DFT results

At the r²SCAN+rVV10 with HSE06 band edges level, F-43m CuI(110) on Pbam PbZrO3(100), fit 2 shows a VBM of CuI relative to PbZrO₃ of 0.718 eV and a CBM of CuI relative to PbZrO₃ of -0.260 eV.